First-principles data

ScAlN₂ (scandium aluminum nitride) [Pmc2₁] | r2SCAN | second-order elastic constant C11 291 GPa | second-order elastic constant C12 139 GPa | second-order elastic constant C13 126 GPa | second-order elastic constant C22 301 GPa | second-order elastic constant C23 155 GPa | second-order elastic constant C33 146 GPa
Ba3Sr2Mg3 [Immm] | r2SCAN | second-order elastic constant C44 6.2 GPa | second-order elastic constant C55 14.3 GPa | second-order elastic constant C66 14.1 GPa
BaSrAl₄O₈ (barium strontium aluminum oxide) [Imm2] | r2SCAN | second-order elastic constant C44 56.3 GPa | second-order elastic constant C55 50.2 GPa | second-order elastic constant C66 49.6 GPa
SrRuGe [P4/nmm] | r2SCAN+rVV10 | second-order elastic constant C11 152 GPa | second-order elastic constant C12 45.2 GPa | second-order elastic constant C13 30.3 GPa | second-order elastic constant C33 46.0 GPa | second-order elastic constant C44 26.6 GPa | second-order elastic constant C66 68.4 GPa
Yb2Te4O11 [C2/c] | r2SCAN | second-order elastic constant C11 156 GPa | second-order elastic constant C12 33.7 GPa | second-order elastic constant C13 44.3 GPa | second-order elastic constant C22 137 GPa | second-order elastic constant C23 44.5 GPa | second-order elastic constant C33 80.8 GPa
intermetallic La₂RhPd₃Ga₄ [P4̄m2] | r2SCAN | second-order elastic constant C11 149 GPa | second-order elastic constant C12 81.4 GPa | second-order elastic constant C13 104 GPa | second-order elastic constant C33 136 GPa | second-order elastic constant C44 37.3 GPa | second-order elastic constant C66 15.0 GPa
K₂YInCl₆ (potassium yttrium indium chloride) [R3] | r2SCAN+rVV10 | second-order elastic constant C15 -1.1 GPa
C18H13NO [C2/c] | r2SCAN+rVV10 | second-order elastic constant C11 23.4 GPa | second-order elastic constant C12 9.3 GPa | second-order elastic constant C13 4.1 GPa | second-order elastic constant C22 28.2 GPa | second-order elastic constant C23 6.1 GPa | second-order elastic constant C33 20.2 GPa
Ba₃NiRu₂O₉ (barium nickel ruthenium oxide) [P3̄m1] | r2SCAN+U | second-order elastic constant C11 271 GPa | second-order elastic constant C12 96.1 GPa | second-order elastic constant C13 87.5 GPa | second-order elastic constant C33 282 GPa | second-order elastic constant C44 77.5 GPa | second-order elastic constant C14 12.2 GPa
intermetallic Ba₂Ag₃Au [Fmmm] | r2SCAN | second-order elastic constant C11 43.3 GPa | second-order elastic constant C12 26.3 GPa | second-order elastic constant C13 26.3 GPa | second-order elastic constant C22 75.4 GPa | second-order elastic constant C23 45.1 GPa | second-order elastic constant C33 75.8 GPa
Bi₂ScInO₆ (bismuth scandium indium oxide) [R3] | r2SCAN | second-order elastic constant C15 3.3 GPa
B₁₂CaH₁₂ [C2/c] | r2SCAN (remark: elastically unstable) | second-order elastic constant C11 47.9 GPa | second-order elastic constant C12 21.9 GPa | second-order elastic constant C13 12.6 GPa | second-order elastic constant C22 58.3 GPa | second-order elastic constant C23 6.9 GPa | second-order elastic constant C33 30.2 GPa
Nb₈N (niobium nitride) [P4₂/mnm] | r2SCAN | second-order elastic constant C11 266 GPa | second-order elastic constant C12 174 GPa | second-order elastic constant C13 146 GPa | second-order elastic constant C33 288 GPa | second-order elastic constant C44 47.0 GPa | second-order elastic constant C66 67.2 GPa
Ag₄Ge₂HgS₇ [Cc] | r2SCAN | second-order elastic constant C44 14.1 GPa | second-order elastic constant C55 17.1 GPa | second-order elastic constant C66 11.6 GPa | second-order elastic constant C15 7.0 GPa | second-order elastic constant C25 1.4 GPa | second-order elastic constant C35 5.9 GPa
Ca₂AgScSe₄ (calcium silver scandium selenide) [P2/m] | r2SCAN | second-order elastic constant C46 7.0 GPa
CaCoN3 [C2/m] | r2SCAN | second-order elastic constant C11 120 GPa | second-order elastic constant C12 29.1 GPa | second-order elastic constant C13 30.5 GPa | second-order elastic constant C22 69.7 GPa | second-order elastic constant C23 43.4 GPa | second-order elastic constant C33 204 GPa
B₃Ba₃F₅O₉Sr₄ [P6₃mc] | r2SCAN | second-order elastic constant C11 118 GPa | second-order elastic constant C12 49.7 GPa | second-order elastic constant C13 50.8 GPa | second-order elastic constant C33 143 GPa | second-order elastic constant C44 43.0 GPa
Rb₃NaMo₂O₈ (rubidium sodium molybdenum oxide) [P3̄m1] | r2SCAN | second-order elastic constant C11 51.8 GPa | second-order elastic constant C12 19.3 GPa | second-order elastic constant C13 10.3 GPa | second-order elastic constant C33 83.1 GPa | second-order elastic constant C44 11.8 GPa | second-order elastic constant C14 0.9 GPa
Ti₂V₄Ga₃N₃ (titanium vanadium gallium nitride) [C2/c] | r2SCAN | second-order elastic constant C46 1.1 GPa
K₂Co(SeO₄)₂·2H₂O [P1̄] | r2SCAN+U | second-order elastic constant C11 99.5 GPa | second-order elastic constant C12 31.2 GPa | second-order elastic constant C13 20.0 GPa | second-order elastic constant C22 49.3 GPa | second-order elastic constant C23 17.8 GPa | second-order elastic constant C33 58.2 GPa
intermetallic MnCo₂Zn₂ [R3̄m] | r2SCAN | second-order elastic constant C11 280 GPa | second-order elastic constant C12 93.0 GPa | second-order elastic constant C13 43.1 GPa | second-order elastic constant C33 306 GPa | second-order elastic constant C44 46.5 GPa | second-order elastic constant C14 -42.8 GPa
CsC₆HO₄Cl₂·2H₂O [P2₁/c] | r2SCAN+rVV10 | second-order elastic constant C44 5.3 GPa | second-order elastic constant C55 18.0 GPa | second-order elastic constant C66 4.2 GPa | second-order elastic constant C15 4.1 GPa | second-order elastic constant C25 -0.2 GPa | second-order elastic constant C35 10.3 GPa
intermetallic Sr₂Mg₁₅Al₂ [R3̄m] | r2SCAN | second-order elastic constant C11 74.0 GPa | second-order elastic constant C12 20.1 GPa | second-order elastic constant C13 13.1 GPa | second-order elastic constant C33 87.0 GPa | second-order elastic constant C44 29.4 GPa | second-order elastic constant C14 0.1 GPa
CuP4O11 [P-1] | r2SCAN | second-order elastic constant C44 30.8 GPa | second-order elastic constant C55 27.9 GPa | second-order elastic constant C66 18.9 GPa | second-order elastic constant C14 -1.4 GPa | second-order elastic constant C15 -2.6 GPa | second-order elastic constant C16 -1.5 GPa